Simulation summary

compound & space group & case & method & remark & result \\
\hline
K4GeSe4 & P-43n & N on Se's site, site 8e at 0.4 0.4 0.4 & r²SCAN+rVV10 with HSE06 band edges & - & emission width at 300 K (hole capture at charge -1) 0.50 eV \\
antifluorite dipotassium hexachloroplatinate & - & K$_{\mathrm{i}}$ defect & r²SCAN+rVV10 with HSE06 band edges & further charges may be stable & emission width at 300 K (hole capture at charge 0) 0.53 eV \\
hexagonal perovskite Ba$_{5}$Ta$_{4}$O$_{15}$ & - & Mo$_{\mathrm{Ta}}$ defect, direct coordinates 0 0 0.31, Wyckoff symbol 2c & r²SCAN with HSE06 band edges & - & emission width at 300 K (hole capture at charge 0) 0.68 eV \\
Bi$_{2}$WO$_{4}$(TeO$_{3}$)$_{2}$ & C2/c & V$_{\mathrm{O}}$ defect, frac. coords [0.0, 0.1, 0.9], Wyckoff symbol 8f & r²SCAN+rVV10 with HSE06 band edges & - & emission width at 300 K (electron capture at charge +1) 0.51 eV \\